Simulation summary

[r2SCAN meta-GGA] SiO2 in #33: silicon 3p occupation number per atom = 0.9, DOS-weighted average of E − E_VBM over occupied Si 3p states = -4.51 eV, oxygen 2p occupation number per atom = 5.2, DOS-weighted average of E − E_VBM over occupied O 2p states = -2.62 eV
[r2SCAN meta-GGA] SrLaGa3O7 in Cmm2: gallium 4p occupation number per atom = 0.8, DOS-weighted average of E − E_VBM over occupied Ga 4p states = -2.80 eV, oxygen 2p occupation number per atom = 5.0, DOS-weighted average of E − E_VBM over occupied O 2p states = -1.63 eV
[r2SCAN meta-GGA] PrNi4B in #191: praseodymium 5d occupation number per atom = 2.5, praseodymium 5d band centre (filled states only, Fermi level at zero) = -3.01 eV, nickel 3d occupation number per atom = 8.8, nickel 3d band centre (filled states only, Fermi level at zero) = -2.09 eV, boron 2p occupation number per atom = 2.6, boron 2p band centre (filled states only, Fermi level at zero) = -4.31 eV
[r2SCAN meta-GGA] SrCo2Al5 in #71: cobalt 3d occupation number per atom = 8.1, cobalt 3d band centre (filled states only, Fermi level at zero) = -1.60 eV, aluminum 3p occupation number per atom = 2.3, aluminum 3p band centre (filled states only, Fermi level at zero) = -3.08 eV
[r2SCAN meta-GGA] PrRh3B in #221: praseodymium 5d occupation number per atom = 2.1, praseodymium 5d band centre (filled states only, Fermi level at zero) = -2.64 eV, rhodium 4d occupation number per atom = 8.3, rhodium 4d band centre (filled states only, Fermi level at zero) = -2.38 eV, boron 2p occupation number per atom = 2.4, boron 2p band centre (filled states only, Fermi level at zero) = -4.10 eV
[r2SCAN meta-GGA] Sr2ScNbO6 in #12: scandium 3d occupation number per atom = 1.2, DOS-weighted average of E − E_VBM over occupied Sc 3d states = -2.42 eV, niobium 4d occupation number per atom = 2.5, DOS-weighted average of E − E_VBM over occupied Nb 4d states = -3.42 eV, oxygen 2p occupation number per atom = 5.1, DOS-weighted average of E − E_VBM over occupied O 2p states = -1.81 eV
[r2SCAN meta-GGA] La3MgRh8 in #160: lanthanum 5d occupation number per atom = 2.3, lanthanum 5d band centre (filled states only, Fermi level at zero) = -2.57 eV, lanthanum 4f occupation number per atom = 0.2, lanthanum 4f band centre (filled states only, Fermi level at zero) = -1.75 eV, rhodium 4d occupation number per atom = 8.3, rhodium 4d band centre (filled states only, Fermi level at zero) = -2.29 eV
[r2SCAN meta-GGA] Ca2YMg6 in P6/mmm: yttrium 4d occupation number per atom = 2.6, yttrium 4d band centre (filled states only, Fermi level at zero) = -1.15 eV
[r2SCAN+rVV10] Hf2PS2 in #166: hafnium 5d occupation number per atom = 2.9, phosphorus 3p occupation number per atom = 3.9, phosphorus 3p band centre (filled states only, Fermi level at zero) = -4.50 eV, sulfur 3p occupation number per atom = 4.5, sulfur 3p band centre (filled states only, Fermi level at zero) = -3.74 eV
[r2SCAN+rVV10] SrSe4Br6 in #2: selenium 4p occupation number per atom = 3.7, bromine 4p occupation number per atom = 5.4, DOS-weighted average of E − E_VBM over occupied Br 4p states = -1.51 eV
[r2SCAN+U] Mn2ScInO6 in #146: indium 5p occupation number per atom = 0.7, DOS-weighted average of E − E_VBM over occupied In 5p states = -4.85 eV, oxygen 2p occupation number per atom = 5.0, DOS-weighted average of E − E_VBM over occupied O 2p states = -3.84 eV
[r2SCAN+rVV10] YbCd2Sb2 in P-3m1: ytterbium 5d occupation number per atom = 1.8, ytterbium 4f occupation number per atom = 13.9, ytterbium 4f band centre (filled states only, Fermi level at zero) = -0.29 eV, cadmium 4d occupation number per atom = 10, cadmium 4d band centre (filled states only, Fermi level at zero) = -9.88 eV, antimony 5s occupation number per atom = 1.6
[r2SCAN meta-GGA] YSi3 in #139: yttrium 4d occupation number per atom = 2.3, yttrium 4d band centre (filled states only, Fermi level at zero) = -3.45 eV, silicon 3p occupation number per atom = 2.7, silicon 3p band centre (filled states only, Fermi level at zero) = -4.34 eV
[r2SCAN+rVV10] Ba6As2SeS in P21/c: selenium 4p occupation number per atom = 5.5, DOS-weighted average of E − E_VBM over occupied Se 4p states = -3.59 eV, sulfur 3p occupation number per atom = 5.5, DOS-weighted average of E − E_VBM over occupied S 3p states = -3.82 eV
[r2SCAN+rVV10] C18H22Br4Hg2S2 in P-1: mercury 5d occupation number per atom = 10, DOS-weighted average of E − E_VBM over occupied Hg 5d states = -5.60 eV, carbon 2p occupation number per atom = 3.2, hydrogen 1s occupation number per atom = 0.7, DOS-weighted average of E − E_VBM over occupied H 1s states = -5.20 eV, sulfur 3p occupation number per atom = 4.1
[r2SCAN meta-GGA] Y2Nb2Ge2C in #139: germanium 4p occupation number per atom = 3.1, germanium 4p band centre (filled states only, Fermi level at zero) = -2.73 eV, carbon 2p occupation number per atom = 3.2, carbon 2p band centre (filled states only, Fermi level at zero) = -4.02 eV